Calculated properties

Q: What does a learned potential, in random cells that it relaxed and DFT didn't give for half-Heusler HfIrBi (F-43m) (pair: Bi Hf)?
A: The E$_{ord}$ (MLIP energies, cells relaxed with the MLIP and not DFT) is 226 meV/atom.